According to r2SCAN+D3(BJ), SnNbS2Se2 (space group R3m) (at 3 GPa) has a calculated E_g of 0.00 eV.
According to r2SCAN+rVV10, CuN2 (space group R-3m) has a calculated E_g of 0.00 eV.